Task: estimate the GW (G₀W₀@r²SCAN) result for 3R-MoS2.
Answer: calculated band-gap energy 1.4 eV

Q: What does LAK give for hexagonal La2O3 (P-3m1) ([0001] axis strained uniaxially by -2.4%)?
A: The E_strained − E_unstrained is 3.112 meV atom⁻¹ and the tension-positive uniaxial stress is -2.134 GPa.

Task: estimate the MACE-MPA-0 (machine-learned potential) result for NbCo2Ga (P4/mmm).
Answer: frequency of the lowest Γ-point optical mode (negative values denote imaginary frequencies) 113.7 cm⁻¹

Task: estimate the LDA result for a sheet of SnGeBi4Te8 (C2/m) (1 layer).
Answer: surface EA 4.6 eV

Q: What does PBEsol give for TiPdSi2 (Pmn21) (-4.5% biaxial strain in the (001) plane)?
A: The density of states within about 0.2 eV of the Fermi energy is 0.451 states/eV per atom.

Q: What does r²SCAN give for ZrCu2Al (Fm-3m) (on the lattice of ZrPd2Al)?
A: The density of states within about 0.2 eV of the Fermi energy is 0.322 states/eV per atom and the ⟨vF⟩ is 7.218 10⁵ m/s.

Task: estimate the r²SCAN+U+rVV10 result for orthorhombic FeOCl·2H2O (Pmmn).
Answer: calculated density 2.60 g cm⁻³ and E_hull (compound itself excluded from the hull) 109 meV atom⁻¹

Task: estimate the r²SCAN+U result for monoclinic CoFeO3 (C2/m).
Answer: calculated direct band gap 1.29 eV

Q: What does r²SCAN+U give for orthorhombic TiRuO4 (Pbcn)?
A: The maximum local magnetic moment is 0.98 Bohr magnetons, the magnetic polarization J is 0.00 T and the energy gain of the FM state over the most stable alternative spin configuration is -156 meV per magnetic atom.

Q: What does r²SCAN+rVV10 give for Ba4ZrTi3O12 (R3m)?
A: The formation energy is -3.5 eV per atom.

Task: estimate the PET-OMat-S (machine-learned potential) result for trigonal Ti2NbCN2 (P3m1).
Answer: volume 10 A^3/atom

Q: What does r²SCAN with spin-orbit coupling give for trigonal MgHg2Se3 (P3m1)?
A: The signed inversion gap at the r2SCAN level (positive if normal, negative if inverted) is 0.05 eV.

Q: What does LAK give for tetragonal Sr2CaNSb (P4/mmm) (remark: doubtful: the cell and its end members may not have kept one structure)?
A: The ΔH_mix relative to Ca3NSb (Pm-3m) and Sr3NSb (Pm-3m) is 16.85 meV atom⁻¹.

Q: What does r²SCAN+rVV10 give for hexagonal KSnP (P6_3mc)?
A: The DOS effective mass of electrons mde is 1.35 m_e, the electron effective mass in the lightest direction is 0.30 m_e, the electron effective mass in the heaviest direction is 0.69 m_e, the interband spacing to the next-higher band at the electron band edge is 0.48 eV, the DOS effective mass md* for holes is 1.41 m_e and the mh* along the lightest direction is 0.19 m_e.

Task: estimate the r²SCAN+D4 result for 2H-MoSeS (P6_3mc).
Answer: formation energy -0.9 eV per atom

Q: What does r²SCAN give for orthorhombic NaAlSiSe4 (I222)?
A: The high-frequency relative permittivity is 4.74.

Task: estimate the r²SCAN result for alpha-GeTe (R3m).
Answer: frequency of the lowest Γ-point optical mode (negative values denote imaginary frequencies) 103.9 cm⁻¹

Task: estimate the HSE06@PBE result for the (11-20) face of trigonal MgHg2S3 (P3m1) (slab thickness = 6.2 Å).
Answer: valence band maximum below the vacuum level 6.4 eV

Task: estimate the PET-OMat-S (machine-learned potential) result for tetragonal TlGa2Sb3 (I-4m2).
Answer: frequency of the lowest Γ-point optical mode (negative values denote imaginary frequencies) 29.87 cm⁻¹

Q: What does a learned potential, harmonic, on a structure that the potential relaxed and DFT didn't give for tetragonal ScTi3N4 (I4/mmm)?
A: The frequency of the softest zone-centre optic mode with a machine-learning interatomic potential (negative when imaginary) is 212 cm⁻¹, the highest Γ-point phonon frequency without LO-TO splitting (machine-learning potential) is 646 cm⁻¹, the phonon ω_min over cell-doubling q (ML potential, < 0 if imaginary) is 162 cm⁻¹, the most negative phonon frequency (MLIP, 0 if no imaginary modes) is 0 cm⁻¹, the upper limit of the phonon spectrum predicted by an ML potential is 704 cm⁻¹ and the average vibrational frequency calculated with a machine-learned force field is 407 cm⁻¹.

Task: estimate the PBEsol result for tetragonal CaAl6 (P4_2/mnm).
Answer: calculated density 2.49 g cm⁻³ and electronic DOS g(EF) 0.32 per eV per atom

Task: estimate the r²SCAN result for cotunnite-type UO2.
Answer: calculated density 11.61 g cm⁻³ and energy of cohesion 7.26 eV per atom
As measured, UO2 (Fm-3m) has a cohesive energy of 7.16 eV per atom (atomization enthalpy at 298 K, from measured heats, thermochemical cycle). As measured, UO2 (phase not stated) has a density of 10.97 g/cm³ (298 K, cubic).

Q: What does PBEsol give for trigonal Pt2Si3 (P-3m1) (remark: without LO-TO splitting)?
A: The ω_max(Γ) is 318 cm⁻¹.

Q: What does HSE06 give for tetragonal Na3PSe4 (P-42_1c)?
A: The calculated direct band gap is 2.09 eV.

Task: estimate the PBE result for C14 CeOs2 (P63/mmc).
Answer: bulk elastic modulus 205 GPa

Q: What does AM05 give for NiB (Cmcm) (-3.6% biaxial strain in the (100) plane)?
A: The calculated band-gap energy is 0.0 eV.
In experiments on unstrained NiB (Cmcm), the band gap is 0 eV (metallic, no gap).

Task: estimate the r²SCAN result for orthorhombic Pb3Te2Se (Imm2).
Answer: formation energy -0.5 eV per atom

Task: estimate the r²SCAN result for triclinic Mg2Mn3CrO8 (P-1) (remark: the magnetic order is undecided).
Answer: maximum local magnetic moment 3.26 Bohr magnetons, magnetic polarization J 0.08 T and energy gain of the FM state over the most stable alternative spin configuration -39.1 meV per magnetic atom

Q: What does HSE06 give for rhombohedral Sr2BiSbO6 (R-3)?
A: The calculated band-gap energy is 3.3 eV.

Task: estimate the VASP (PBEsol with hybrid band edges) result for GaAs–GaSb alloy (8% GaSb) doped with Zn to 10^18.2 cm⁻³, grown at 500 °C, anion share 0.6 and a hydrogen partial pressure of 10^−1 bar, with a post-growth anneal at 400 °C.
Answer: log₁₀ of the valence-band hole concentration in cm⁻³ 18.17, base-10 logarithm of the compensating charge per cubic centimeter 13.07 and supersaturation of the dopant -0.385 eV

Task: estimate the PBEsol result for zinc blende BAs (at a pressure of 12 GPa).
Answer: Poisson's ratio (Hill) 0.200, longitudinal sound speed in the polycrystalline material 8.195 km/s, polycrystalline shear wave velocity 5.021 km/s and θD from the mean sound velocity 707.4 K
Measurements on BAs (cubic, F-43m) at ambient pressure find a Poisson's ratio of 0.22. Measurements on BAs (zincblende, F-43m) at ambient pressure find a Debye temperature of 800 K.

Q: What does LDA give for cubic NbRu2Ti (Fm-3m)?
A: The calculated band-gap energy is 0.0 eV.